Calculated properties

Formula & Space group & Theory & Average QTAIM charge of La [e] & Average QTAIM charge of Ge [e] \\
\hline
La3Ge5 & Cmcm & r2SCAN meta-GGA & 1.38 & -0.83 \\